amorphous Sb–Se (22 at.% Sb and 78 at.% Se) / r2SCAN+rVV10 (remark: a learned potential made the glass) / mean coordination number: 2.32 / ΔE_form: -0.0469 eV/atom